According to CHGNet 0.3.0 (machine-learned potential), BaOsO3 in Pm-3m (at p = 16 GPa) has a volume of 12.5 Å³/atom. According to r²SCAN+rVV10, F-43m TaRuSb(110) on R3c BiAlO3(11-20) has a shortest distance across of 1.86 Å.